According to r²SCAN+rVV10, K<sub>2</sub>Ag<sub>2</sub>MgCl<sub>6</sub> (R-3m) has a ΔE<sub>hull</sub> of 125 meV per atom, a cohesion energy of 3.20 eV per atom and a D<sub>calc</sub> of 2.91 g/cm^3. According to r²SCAN+rVV10, Ba<sub>6</sub>Bi<sub>3</sub>Sb (P2<sub>1</sub>/c) has a ΔE<sub>hull</sub> of 89 meV per atom, a cohesion energy of 3.50 eV per atom, a D<sub>calc</sub> of 5.32 g/cm^3 and a ΔE<sub>f</sub> with SOC of -1.113 eV per atom. According to r²SCAN+rVV10, Ca<sub>5</sub>Sn<sub>3</sub>Br<sub>16</sub> (Cm) has a ΔE<sub>hull</sub> of 26 meV per atom, a cohesion energy of 3.61 eV per atom, a D<sub>calc</sub> of 3.74 g/cm^3 and a ΔE<sub>f</sub> with SOC of -1.716 eV per atom. At the r²SCAN+rVV10 level, CsYCdI<sub>6</sub> (P312) shows a ΔE<sub>hull</sub> of 55 meV per atom, a cohesion energy of 3.01 eV per atom, a D<sub>calc</sub> of 4.16 g/cm^3 and a ΔE<sub>f</sub> with SOC of -1.304 eV per atom. According to DFT (r2SCAN), K<sub>4</sub>Ac<sub>3</sub>PuO<sub>8</sub> (R-3m) has a ΔE<sub>hull</sub> of 30 meV per atom, a cohesion energy of 5.24 eV per atom, a D<sub>calc</sub> of 6.45 g/cm^3 and a ΔE<sub>f</sub> with SOC of -2.743 eV per atom. According to r²SCAN+rVV10, CaPbMgCl<sub>6</sub> (P-31c) has a ΔE<sub>hull</sub> of 34 meV per atom, a cohesion energy of 3.80 eV per atom, a D<sub>calc</sub> of 3.35 g/cm^3 and a ΔE<sub>f</sub> with SOC of -2.097 eV per atom. At the r²SCAN+U level, Co2ScSnO6 (R3) shows a ΔE<sub>hull</sub> of 65 meV per atom, a D<sub>calc</sub> of 5.85 g/cm^3 and a ΔE<sub>f</sub> with SOC of -2.091 eV per atom. According to r²SCAN+rVV10, Sr4BiPI2 (P2/m, no. 10) has a ΔE<sub>hull</sub> of 29 meV per atom, a cohesion energy of 3.65 eV per atom, a D<sub>calc</sub> of 4.71 g/cm^3 and a ΔE<sub>f</sub> with SOC of -1.541 eV per atom. According to r²SCAN+rVV10, InGaAlSb3 (Imm2) has a ΔE<sub>hull</sub> of 13 meV per atom, a cohesion energy of 3.17 eV per atom, a D<sub>calc</sub> of 5.21 g/cm^3 and a ΔE<sub>f</sub> with SOC of -0.202 eV per atom. According to r²SCAN+U, Sr<sub>2</sub>CaPuO<sub>6</sub> (P2<sub>1</sub>/c) has a ΔE<sub>hull</sub> of 0.0 meV per atom and a D<sub>calc</sub> of 6.14 g/cm^3. According to DFT (r2SCAN), KLiS (P6<sub>3</sub>/mmc) has a ΔE<sub>hull</sub> of 51 meV per atom, a cohesion energy of 3.17 eV per atom and a D<sub>calc</sub> of 1.90 g/cm^3. According to DFT (r2SCAN), Be<sub>2</sub>As<sub>2</sub>O<sub>7</sub> (C2/c) has a ΔE<sub>hull</sub> of 41 meV per atom, a cohesion energy of 4.88 eV per atom and a D<sub>calc</sub> of 3.87 g/cm^3. At the r²SCAN+U level, LiCoRhF<sub>6</sub> (P4<sub>2</sub>nm) shows a ΔE<sub>hull</sub> of 0.0 meV per atom and a D<sub>calc</sub> of 4.66 g/cm^3. According to r²SCAN+rVV10, C<sub>2</sub>H<sub>4</sub>ONF (P-1) has a ΔE<sub>hull</sub> of 204 meV per atom, a cohesion energy of 4.37 eV per atom and a D<sub>calc</sub> of 1.66 g/cm^3. At the DFT (r2SCAN) level, CsTl<sub>2</sub>MgF<sub>5</sub> (Immm) shows a ΔE<sub>hull</sub> of 6 meV per atom, a cohesion energy of 4.00 eV per atom, a D<sub>calc</sub> of 6.46 g/cm^3 and a ΔE<sub>f</sub> with SOC of -2.739 eV per atom. At the r²SCAN+rVV10 level, Ag<sub>2</sub>HgI<sub>4</sub> (silver tetraiodomercurate) (P-42m) shows a ΔE<sub>hull</sub> of 9 meV per atom, a cohesion energy of 2.13 eV per atom, a D<sub>calc</sub> of 5.98 g/cm^3 and a ΔE<sub>f</sub> with SOC of -0.278 eV per atom. When Ag2HgI4 (tetragonal, I-4) is measured, the density is 6.1 g/cm³.